SiTe2 (silicon ditelluride) (#166) / r2SCAN+D4 / bulk modulus 28 GPa
Ga2ZnSc2 (#127) / DFT-r2SCAN / bulk modulus 88 GPa
Ga2Pd2Y (#139) / DFT-r2SCAN / bulk modulus 109 GPa
Rh2LaSrN2 (#115) / DFT-r2SCAN / bulk modulus 119 GPa
HfTi4Bi4 (I4/m) / DFT-r2SCAN / bulk modulus 54 GPa
C8H6Br2O4 (#14) / r2SCAN+rVV10 / bulk modulus 15 GPa
NbCu3Se3Te (#160) / DFT-PBEsol / bulk modulus 40 GPa
Y4BSeS2 (#65) / DFT-PBEsol / bulk modulus 91 GPa
perovskite lanthanum lutetium oxide / DFT-r2SCAN / bulk modulus 155 GPa
Nb3CuN (Cmcm) / DFT-r2SCAN / bulk modulus 222 GPa
C18H48GeSi4 (R3) / r2SCAN+rVV10 / bulk modulus 10 GPa
BaFe2Nb2P6O24 (#146) / r2SCAN+U / bulk modulus 59 GPa
InSbSe (#6) / r2SCAN+rVV10 / bulk modulus 22 GPa
Zr3HfSc2N6 (#12) / DFT-r2SCAN / bulk modulus 250 GPa
PtNa2C2 (#164) / r2SCAN+rVV10 / bulk modulus 58 GPa
Ba4Ag2Au (C2/m) / DFT-r2SCAN / bulk modulus 18 GPa
Ir3Ni (#123) / DFT-r2SCAN / bulk modulus 324 GPa
Ni2MnTa (#123) / DFT-r2SCAN / bulk modulus 202 GPa
ZnAl2Se4 (zinc aluminum selenide) (#112) / DFT-r2SCAN / bulk modulus 15 GPa; vs measured: ZnAl2Se4 (defect chalcopyrite, I-4): bulk modulus 43.7 GPa (second-order Birch-Murnaghan fit, high-pressure X-ray diffraction)
CoCaF5 (#15) / r2SCAN+U / bulk modulus 79 GPa
In2YLa (#47) / DFT-r2SCAN / bulk modulus 55 GPa
GaYBa2Te5 (#36) / DFT-r2SCAN / bulk modulus 30 GPa
minyulite (KAl2(PO4)2(OH)·4H2O) / r2SCAN+rVV10 / bulk modulus 61 GPa
GaPtCa2O6 (#14) / DFT-r2SCAN / bulk modulus 180 GPa
Sn4Mg4Ba3 (#71) / DFT-r2SCAN / bulk modulus 38 GPa
Co2IrVTa (#65) / PET-OMat-S (machine-learned potential) / bulk modulus 237 GPa
Sc7ZnN8 (#225) / DFT-r2SCAN / bulk modulus 206 GPa
antiperovskite InNd3C / DFT-r2SCAN / bulk modulus 68 GPa
GaAlO3 (Pna21) / r2SCAN+rVV10 / bulk modulus 214 GPa
InRu5Si4 (#123) / DFT-r2SCAN / bulk modulus 238 GPa
CoTi2O10P2 (#14) / r2SCAN+U / bulk modulus 105 GPa
CoBO3 (Ama2) / DFT-r2SCAN / bulk modulus 155 GPa